DFT results

Within DFT-LDA, Ir1 Ni1 Pt2 Si2 [R-3m] is found to have a unit cell volume (hexagonal axes) of 260.3 Å³, a number of formula units Z of 3 and a volume per atom of 14.46 Å³.